First-principles data

According to r2SCAN+rVV10, LaSeF in Pnma, #62 has an average partial charge on lanthanum by Bader partitioning of 2.08 e, an average partial charge on selenium by Bader partitioning of -1.27 e and an average partial charge on fluorine by Bader partitioning of -0.81 e. At the r2SCAN level, Zn2TiMoN4 in P63mc shows a heat of formation of -0.7 eV/atom. At the r2SCAN+rVV10 level, ThNi2(10-11) on a B6O(01-12) substrate (remark: this method failed a lab check: work of separation) shows an ideal work of separation (W_sep) of 3.57 J/m^2. At the r2SCAN+rVV10 shifted to the HSE06 gap level, C14H18Br2I2N2 in P-1 shows a static refractive index n(0) of 1.90, an electronic contribution to the dielectric constant of 3.60, an index of refraction at 589 nm of 1.97, a long-wavelength Δn of 0.605, a 589 nm birefringence of 0.717 and an Abbe number Vd of 16. At the LDA level, RbNaAuBi in Ama2, #40 shows a heat of formation of -0.4 eV/atom. According to r2SCAN, MgPt2Au in P4/mmm, #123 has a magnesium electric field gradient (Vzz) of -0.53 ×10²¹ V/m², an EFG asymmetry parameter η at the Mg site of 0.00, an absolute value of eQV_zz/h at the magnesium nucleus of 2.53 MHz and a highest nuclear quadrupole resonance frequency of magnesium of 0.759 MHz. According to r2SCAN, Hf3NbAl2C2 in P3m1, #156 has a niobium electric field gradient (Vzz) of -0.10 ×10²¹ V/m², an EFG asymmetry parameter η at the Nb site of 0.00, an absolute value of eQV_zz/h at the niobium nucleus of 0.767 MHz and a highest nuclear quadrupole resonance frequency of niobium of 0.128 MHz. According to r2SCAN, Zr3NiAl2N in Fd-3m, #227 has a Drude plasma energy ħΩ_p of 1.66 eV, an rms band velocity at the Fermi level of 2.64 ×10⁵ m/s and a figure of merit ρ0λ of 49.3 ×10⁻¹⁶ Ω m². At the r2SCAN shifted to the HSE06 gap level, KCuGaF6 in P21/c, #14 shows a static refractive index n(0) of 1.43, an electronic contribution to the dielectric constant of 2.05, an index of refraction at 589 nm of 1.44, a long-wavelength Δn of 0.034, a 589 nm birefringence of 0.038 and an Abbe number Vd of 85. At the r2SCAN+rVV10 level, Sb2S3(100) on a LaTaO4(001) substrate shows an ideal work of separation (W_sep) of 0.452 J/m^2, a shortest nearest-neighbour distance across the interface of 2.09 Å and an interface dipole barrier of 1.18 eV. At the r2SCAN level, BaZnCm2S5 in I4/mcm, #140 shows an n-type DOS effective mass of 0.69 m_e, an effective DOS Nc (T = 300 K) of 1.4e+19 cm⁻³, an energy separation to the next conduction band of the same spin of 0.45 eV, an effective mass of a hole (m*h) of 0.80 m_e, an effective hole mass for density of states calculations of 0.95 m_e and a hole effective density of states (Nv) at 300 K of 2.3e+19 cm⁻³. At the r2SCAN+SOC level, holes in Sr2GaNbO6 in I4/m, #87 shows a Seebeck coefficient α for a doping density of 1e+18/cm³ at 300 K of 725 μV K⁻¹, a Seebeck coefficient α for a doping density of 1e+19/cm³ at 300 K of 527 μV K⁻¹, a Seebeck coefficient α for a doping density of 1e+20/cm³ at 300 K of 330 μV K⁻¹ and a Seebeck coefficient α for a doping density of 1e+21/cm³ at 300 K of 143 μV K⁻¹. At the r2SCAN+rVV10 with HSE06 band edges level, a P-for-Se substitution in BaSe3 in P-421m, #113 (site 2c at 0 0.5 0.17) shows a zero-phonon transition energy for electron capture by the q = 0 defect of 1.00 eV, a relaxation energy E_rel (electron capture, initial charge 0) of 0.37 eV, a ⟨ħω⟩ (e⁻ capture, initial q = 0) of 22 meV, a Huang–Rhys factor (lower bound) for electron capture in the 0 charge state of 16.9, a classical ΔEb for nonradiative electron capture at charge 0 of 0.26 eV and a peak photon energy emitted if electron capture by the 0 charge state is radiative of 0.62 eV. At the r2SCAN with HSE06 band edges level, interstitial O in Ca3WO6 in P21/c (remark: further charges may be stable) shows a (+/2+) thermodynamic transition level above the valence band edge of 0.86 eV, a (+/2+) thermodynamic transition level below the conduction band edge of 3.82 eV, a (0/+) thermodynamic transition level above the valence band edge of 1.29 eV, a donor ionization energy (0/+) of 3.39 eV, a (2-/0) thermodynamic transition level above the valence band edge of 2.93 eV and a (2-/0) thermodynamic transition level below the conduction band edge of 1.75 eV. According to r2SCAN, Ca3Np2PuN6 in C2/m has a volume per atom of 15 Å³/atom. At the r2SCAN shifted to the HSE06 gap level, Sr2PdHfO6 in P21/c shows a direct absorption onset at α = 1 μm⁻¹ of 3.21 eV, a calculated onset energy in excess of the band gap Eg of 0.15 eV, a direct absorption onset at α = 10 μm⁻¹ of 3.56 eV, an α at 589 nm (direct transitions only) of 0.00 per μm and a η_max of an ideal 0.5 μm thick solar cell (direct transitions only) of 2.8 %. At the HSE06 level, K2Mo3As4O20 in C2/c, #15 shows a calculated E_gap of 4.3 eV. At the r2SCAN level, Ag6AuBi in P-6m2, #187 shows a resistivity–mean free path product along the worst axis of 18.3 ×10⁻¹⁶ Ω m². At the r2SCAN level, the (11-20) surface plane of HgGa4Sb4Te in R3m, #160 (4.4 Å film) shows a calculated Eg (direct) of 1.598 eV. At the r2SCAN level, CaPt3Ge2 in P6/mmm shows an electronic density of states at the Fermi level N(EF) of 0.61 per eV per atom. According to HSE06, yttrium substitution for nickel at the NiSi(100)/Si(111) interface (1.3×10¹⁴ per cm²) (remark: another sort of site lies lower; the contact is strongly strained; a lone dopant may differ; an idealized interface; the same calculation in r2SCAN failed its lab check) has an energy relative to the main interface site (Si site, third atomic layer of NiSi) of -0.89 eV, a site energy w.r.t. the main interface site (substituting for Ni, 4th NiSi atomic layer) of 0.00 eV and an E_rel (Ni site, NiSi interior, main interface site = 0) of 1.89 eV. According to HSE06, a N-for-O substitution in Cs5BiMo4O16 in C2/c, #15 (site 8f at 0.19 0.37 0.26) has an acceptor ionization energy (-/0) of 1.74 eV and a (-/0) thermodynamic transition level below the conduction band edge of 3.13 eV. At the PET-OMat-S (machine-learned potential) level, W2TaVC2 in Cm shows a heat of formation of -0.2 eV/atom. According to r2SCAN, ZrP5 in P21/m, #11 has a nearest-neighbour P–P distance of 2.18 Å and a Zr–P nearest-neighbor distance of 2.71 Å. At the r2SCAN level, Ca2(OH)2BrCl in P3m1, #156 shows a 2p-projected electron count per O site in the occupied bands of 5.2, an occupied O 2p band center relative to the valence band maximum of -2.44 eV, a 1s-projected electron count per H site in the occupied bands of 0.3, an occupied H 1s band center relative to the valence band maximum of -5.10 eV, a 4p-projected electron count per Br site in the occupied bands of 5.7 and an occupied Br 4p band center relative to the valence band maximum of -1.19 eV. According to r2SCAN, a neutral vacant F site in SrPdF4 in I4/mcm, #140 (F-rich) has a formation enthalpy of 4.2 eV. According to r2SCAN+rVV10, Sr2CaSe3 in P-3m1, #164 has an energy above the hull (EAH) of 9 meV per atom, a cohesive energy of the solid of 4.73 eV/atom and a D_calc of 4.34 g/cc. At the LDA level, TiSiC2 in R3m, #160 (+2% biaxial strain in the (0001) plane) shows a volume per atom of 12 Å³/atom. According to a dielectric-dependent hybrid+SOC, La0.5Y0.5ScO3/Ba0.5Pb0.5TiO3 on SrZr0.25Ti0.75O3(001) has a valence band offset (La0.5Y0.5ScO3 relative to Ba0.5Pb0.5TiO3) of -0.912 eV, a calculated band gap of La0.5Y0.5ScO3 of 6.347 eV and a calculated band gap of Ba0.5Pb0.5TiO3 of 2.544 eV. According to r2SCAN, La3SnSi in Cmmm has an EFG asymmetry parameter η at the Sn site of 0.78, a silicon electric field gradient (Vzz) of 2.59 ×10²¹ V/m² and an EFG asymmetry parameter η at the Si site of 0.27. At the r2SCAN level, LuLaO2 in R-3m, #166 shows a volume per atom of 15 Å³/atom. According to r2SCAN+U, FeV5O12 in P1 has a ⟨V_Bader⟩(Fe) of 9.6 Å3, a ⟨V_Bader⟩(V) of 7.8 Å3 and a ⟨V_Bader⟩(O) of 15.9 Å3.